First-principles data

When hexagonal CoNiP (space group P6̄2m, #189) is calculated with PBEsol+DMFT, the maximum long-time d-shell magnetic moment in the paramagnetic phase is 0.206 Bohr magnetons, the largest unscreened (instantaneous) d-shell local moment is 1.389 Bohr magnetons and the mass enhancement m*/m is 1.412. When Ba2CrSbO6 (space group Fm-3m) (+0.75% biaxial strain in the (111) plane) is calculated with PBEsol+DMFT, the maximum long-time d-shell magnetic moment in the paramagnetic phase is 2.950 Bohr magnetons and the largest unscreened (instantaneous) d-shell local moment is 3.080 Bohr magnetons. We ran PBEsol+DMFT on BaSrCo4P8 (space group P4/mmm) and found that its maximum long-time d-shell magnetic moment in the paramagnetic phase is 0.184 Bohr magnetons, its largest unscreened (instantaneous) d-shell local moment is 1.356 Bohr magnetons and its mass enhancement m*/m is 1.278. We ran PBEsol+DMFT on tetragonal Sr₂Ag₂CoO₂Se₂ (space group I4/mmm, #139) and found that its maximum long-time d-shell magnetic moment in the paramagnetic phase is 2.846 Bohr magnetons and its largest unscreened (instantaneous) d-shell local moment is 2.885 Bohr magnetons. When the Na_Mg defect in rhombohedral Mg₂Sc₃MnS₈ (space group R3̄m, #166) (substituted fraction x = 1/4) is calculated with PBEsol+DMFT, the maximum long-time d-shell magnetic moment in the paramagnetic phase is 3.951 Bohr magnetons and the largest unscreened (instantaneous) d-shell local moment is 4.072 Bohr magnetons. We ran PBEsol+DMFT on Mn2CoS2O4 (space group Cm) and found that its maximum long-time d-shell magnetic moment in the paramagnetic phase is 3.038 Bohr magnetons and its largest unscreened (instantaneous) d-shell local moment is 3.252 Bohr magnetons. When hexagonal SrPd₃Au₂ (space group P6/mmm, #191) is calculated with PBEsol+DMFT, the maximum long-time d-shell magnetic moment in the paramagnetic phase is 0.034 Bohr magnetons, the largest unscreened (instantaneous) d-shell local moment is 0.576 Bohr magnetons and the mass enhancement m*/m is 1.039. When Li3MoO3F3 (space group R3) (at 4.5 GPa) is calculated with PBEsol+DMFT, the maximum long-time d-shell magnetic moment in the paramagnetic phase is 0.007 Bohr magnetons and the largest unscreened (instantaneous) d-shell local moment is 1.538 Bohr magnetons. We ran PBEsol+DMFT on B2 MnRh and found that its maximum long-time d-shell magnetic moment in the paramagnetic phase is 3.730 Bohr magnetons and its largest unscreened (instantaneous) d-shell local moment is 3.870 Bohr magnetons. When hexagonal TaNiP (space group P6₃/mmc, #194) is calculated with PBEsol+DMFT, the maximum long-time d-shell magnetic moment in the paramagnetic phase is 0.031 Bohr magnetons, the largest unscreened (instantaneous) d-shell local moment is 0.962 Bohr magnetons and the mass enhancement m*/m is 1.037. When the (0001) surface plane of rhombohedral Mn₂Bi₃ (space group R3̄c, #167) (thickness t = 8.7 Å) is calculated with PBEsol+DMFT, the maximum long-time d-shell magnetic moment in the paramagnetic phase is 3.953 Bohr magnetons and the largest unscreened (instantaneous) d-shell local moment is 4.008 Bohr magnetons. We ran PBEsol+DMFT on the (110) surface of MnNi2Al3 (space group P4/mmm) (5.9 Å film) and found that its maximum long-time d-shell magnetic moment in the paramagnetic phase is 2.989 Bohr magnetons and its largest unscreened (instantaneous) d-shell local moment is 3.249 Bohr magnetons. When NiAs-type CrTe is calculated with PBEsol+DMFT, the maximum long-time d-shell magnetic moment in the paramagnetic phase is 4.078 Bohr magnetons and the largest unscreened (instantaneous) d-shell local moment is 4.202 Bohr magnetons. We ran PBEsol+DMFT on hexagonal YRu₃AlSn (space group P6₃/mmc, #194) (+3.6% isotropic strain within the (0001) plane) and found that its maximum long-time d-shell magnetic moment in the paramagnetic phase is 0.296 Bohr magnetons, its largest unscreened (instantaneous) d-shell local moment is 1.512 Bohr magnetons and its mass enhancement m*/m is 1.369. When orthorhombic Sc₂MnCuSn₄ (space group Amm2, #38) (lattice fixed to that of Sc₂MnCuGa₄) is calculated with PBEsol+DMFT, the maximum long-time d-shell magnetic moment in the paramagnetic phase is 0.422 Bohr magnetons, the largest unscreened (instantaneous) d-shell local moment is 1.890 Bohr magnetons and the mass enhancement m*/m is 1.225. When orthorhombic LaMn₂Ge₂N (space group Cmmm, #65) (+1% isotropic strain within the (001) plane) is calculated with PBEsol+DMFT, the maximum long-time d-shell magnetic moment in the paramagnetic phase is 2.504 Bohr magnetons and the largest unscreened (instantaneous) d-shell local moment is 2.920 Bohr magnetons. We ran PBEsol+DMFT on TiTaFeRh (space group F-43m) and found that its maximum long-time d-shell magnetic moment in the paramagnetic phase is 0.957 Bohr magnetons, its largest unscreened (instantaneous) d-shell local moment is 1.929 Bohr magnetons and its mass enhancement m*/m is 1.839. We ran PBEsol+DMFT on orthorhombic LaCoSi₂ (space group Cmcm, #63) and found that its maximum long-time d-shell magnetic moment in the paramagnetic phase is 0.327 Bohr magnetons, its largest unscreened (instantaneous) d-shell local moment is 1.407 Bohr magnetons and its mass enhancement m*/m is 1.506. We ran PBEsol+DMFT on trigonal Ba₂TiMnSe₆ (space group P3̄m1, #164) (+0.75% isotropic strain within the (0001) plane) (remark: not the ground state) and found that its maximum long-time d-shell magnetic moment in the paramagnetic phase is 3.153 Bohr magnetons and its largest unscreened (instantaneous) d-shell local moment is 3.389 Bohr magnetons. When orthorhombic BaNiAs₂ (space group Cmcm, #63) is calculated with PBEsol+DMFT, the maximum long-time d-shell magnetic moment in the paramagnetic phase is 0.099 Bohr magnetons, the largest unscreened (instantaneous) d-shell local moment is 1.001 Bohr magnetons and the mass enhancement m*/m is 1.236. We ran PBEsol+DMFT on tetragonal MoCoAl₂ (space group P4/mmm, #123) (remark: not the ground state) and found that its maximum long-time d-shell magnetic moment in the paramagnetic phase is 0.454 Bohr magnetons, its largest unscreened (instantaneous) d-shell local moment is 1.695 Bohr magnetons and its mass enhancement m*/m is 1.557. When tetragonal FeIrPt₆ (space group I4/mmm, #139) is calculated with PBEsol+DMFT, the maximum long-time d-shell magnetic moment in the paramagnetic phase is 2.882 Bohr magnetons and the largest unscreened (instantaneous) d-shell local moment is 3.042 Bohr magnetons. When Ti6Ni2N (space group C2/m) is calculated with PBEsol+DMFT, the maximum long-time d-shell magnetic moment in the paramagnetic phase is 0.199 Bohr magnetons, the largest unscreened (instantaneous) d-shell local moment is 1.683 Bohr magnetons and the mass enhancement m*/m is 1.246. When the (100) surface plane of tetragonal CrRh₂Co (space group I4/mmm, #139) (thickness t = 7.4 Å) is calculated with PBEsol+DMFT, the maximum long-time d-shell magnetic moment in the paramagnetic phase is 4.110 Bohr magnetons and the largest unscreened (instantaneous) d-shell local moment is 4.243 Bohr magnetons.